Computed values

Within r2SCAN+rVV10, Ti(0001) grown on SrZn2As2(10-11) (remark: this method failed a lab check: work of separation) is found to have a work of interfacial separation of 1.91 J/m2.
LaS(100) grown on HfN(100), lattice match 2 was studied in r2SCAN+rVV10, where its work of interfacial separation equals 1.09 J/m2, its minimum atom–atom distance between film and substrate equals 2.82 Å and its ΔΦ (film relative to the substrate) equals -0.157 eV.
Ca3BiN(110) grown on Ag2GeO3(001) was studied in r2SCAN+rVV10, where its work of interfacial separation equals 3.12 J/m2 and its minimum atom–atom distance between film and substrate equals 2.23 Å.
Within r2SCAN+rVV10, Y2C3(110) grown on TaSi2(10-10) is found to have a work of interfacial separation of 2.86 J/m2, a minimum atom–atom distance between film and substrate of 2.01 Å and a ΔΦ (film relative to the substrate) of -1.48 eV.
BaMg2As2(0001) grown on RbO(011) was studied in r2SCAN+rVV10, where its work of interfacial separation equals 0.512 J/m2, its minimum atom–atom distance between film and substrate equals 2.13 Å and its interface dipole Δ equals 2.56 eV.
Within r2SCAN+rVV10, rhombohedral MoS2(0001) grown on TlBr(110) is found to have a work of interfacial separation of 0.33 J/m2, a minimum atom–atom distance between film and substrate of 3.55 Å and an interface dipole Δ of -0.13 eV.
the Al(111)/C49-type TiSi2(001) interface was studied in r2SCAN+rVV10, where its work of separation (WoS) equals 2.18 J/m2, its W_ad (capped at 2γ_metal) equals 2.06 J/m2, its contact angle θ equals 0 ° and its interface spacing equals 2.07 Å.
Within r2SCAN+rVV10, LaSF(001) grown on BaSnO3(100) is found to have a work of interfacial separation of 1.30 J/m2, a minimum atom–atom distance between film and substrate of 2.46 Å and an interface dipole Δ of 0.812 eV.